First-principles data

Compound; Symmetry; System; Theory; Remark; Result
As3 H1 Sr5; P6_3/mcm, no. 193; -; r2SCAN+rVV10 and r2SCAN; -; "electron–LO-phonon coupling constant αe 2.14; conduction-band polaron binding energy 51 meV; effective mass of the electron polaron 1.5 m₀; Fröhlich electron-phonon coupling parameter for holes 1.16; binding energy of the hole polaron 27 meV; hole polaron effective mass 0.32 m₀"
BiCuTiO4; P21; -; r2SCAN+rVV10; -; "ρ_calc 7.02 g/cm^3; E_hull (compound itself excluded from the hull) 182 meV/atom; E_coh 5.18 eV atom⁻¹"
ScMg2Pd2Zn2; C2/m; -; r2SCAN meta-GGA; -; electronic DOS at the Fermi energy 0.39 per eV per atom
Cs1 Cu1 Se4 Ti1 Zn1; P2, no. 3; -; HSEsol; without LO-TO splitting; highest phonon wavenumber at q = 0 (without LO–TO splitting) 368 1/cm
Sr(OH)2; Pnma; H vacancy, site 4c at 0.41 0.25 0.19; r2SCAN with HSE06 band edges; -; emission FWHM at 300 K for electron capture in charge state 0 0.75 eV
Ca1 I12 Mn5; C2/m, no. 12; -; r2SCAN+U+rVV10; -; V/N 35.0 Å3/atom
LiAc4CuO8; Cmmm; -; r2SCAN meta-GGA; -; CBM effective mass 1.40 m₀
O4 Re1 Ti1; I4_1md, no. 109; -; r2SCAN+U; -; "maximum altermagnetic spin splitting 0.57 eV; average altermagnetic (AM) splitting of opposite-spin bands 0.123 eV; altermagnetic (AM) stabilisation energy ΔE = min(E_non-AM) − min(EAM) 2.0 meV per magnetic atom"
Ga6 O14 Sr5; P2_1/c, no. 14; lithium-on-strontium substitution, on the 4e position, fractional coordinates 0.16, 0.09, 0.47; r2SCAN with HSE06 band edges; further charges may be stable; "0–0 transition energy for electron capture starting from charge state 0 3.41 eV; reorganization energy for electron capture by the q = 0 defect 1.27 eV; average phonon energy ⟨ħω⟩ for electron trapping at a defect of charge 0 50 meV; Huang–Rhys factor (lower bound) for electron capture in the 0 charge state 25.4; classical electron capture barrier for charge state 0 0.90 eV; PL peak position for radiative electron capture by the 0 charge state 2.14 eV"
H1 I1 O1 Rb2; P2_1/m, no. 11; -; r2SCAN+rVV10; -; "electron effective mass along an axis tilted 10 degrees from [10−1] 0.36 m₀; electron effective mass along an axis tilted 4 degrees from [101] 0.37 m₀; b-axis electron effective mass 0.40 m₀"
Cr3 Cu3 Te8; R-3m, no. 166; -; r2SCAN meta-GGA; -; net magnetic moment μ 0.00 μB/atom
Cu1 Pt1 Rh2; I4/mmm, no. 139; with the lattice vectors of IrRh2Pt; AM05; -; "electronic density of states near the Fermi level (within about 0.2 eV) 1.117 states/eV per atom; avg. Fermi velocity vF 2.656 10⁵ m/s"